Formula	Space group	Method	Vibrational free energy (50 K) [meV/atom]	Vibrational free energy (100 K) [meV/atom]	Vibrational free energy (200 K) [meV/atom]	Vibrational free energy (298 K) [meV/atom]	Vibrational free energy (600 K) [meV/atom]	Vibrational free energy (1000 K) [meV/atom]
Bi₃Sr₅F	I4/mcm	r2SCAN+rVV10	18	10	-21	-63	-237	-528